First-principles data

zinc-blende CdS in F-43m
functional: PET-OMAD-S (machine-learned potential)
unit cell volume: 197.9 Å³
number of atoms in the cell: 8

phosphorus(V) oxide in Fdd2
functional: r2SCAN+rVV10
unit cell volume: 687.1 Å³
number of formula units Z: 8